Computed values

Calculations on La6FeCoIn2 (I4mm) with r²SCAN yield a calculated band gap E_g of 0.00 eV.
With HSE06, we obtain for NaAlTe2 (I4/mcm) a calculated band gap E_g of 2.07 eV.
With r2SCAN+U, we obtain for CaLa3Fe4O12 (Pm) a calculated band gap E_g of 0.00 eV.
Calculations on C20H22Br2I2N8O4S2 (P-1) with HSE06 yield a calculated band gap E_g of 3.16 eV.
Calculations on ZnSe (P6_3mc) with r²SCAN yield a calculated band gap E_g of 1.88 eV. In experiments on ZnSe (F-43m), the band gap is 2.71 eV (direct).
With r2SCANh, we obtain for Mn4Nb2O9 (P-3c1) a calculated band gap E_g of 3.10 eV.
Calculations on BaSnB12 (Fm-3m) with HSE06 yield a calculated band gap E_g of 0.85 eV.
With HSE06, we obtain for Bi3TiTaO9 (P2_1) a calculated band gap E_g of 4.09 eV.
With HSE06, we obtain for MgZnTe2 (I-42d) a calculated band gap E_g of 2.79 eV.
With r²SCAN, we obtain for La2Zn3Al (Cm) (in the unit cell of Y2Zn3Al) a calculated band gap E_g of 0.00 eV.
With WC, we obtain for CaZnGa6 (P4/mmm) a calculated band gap E_g of 0.00 eV.
With HSE06 with spin-orbit coupling, we obtain for K7P3 (P21/m) a calculated band gap E_g of 0.00 eV.
Calculations on InGa2P2As (I-4m2) (at a pressure of 2 GPa) with HSE06 yield a calculated band gap E_g of 1.75 eV.
Calculations on NH4BH4 (Pma2) with HSE06 yield a calculated band gap E_g of 6.96 eV.
With r²SCAN, we obtain for Ac2CuP2O (C2/m) a calculated band gap E_g of 0.15 eV.
With HSE06, we obtain for Sb2SeSI2 (Pm) a calculated band gap E_g of 1.78 eV.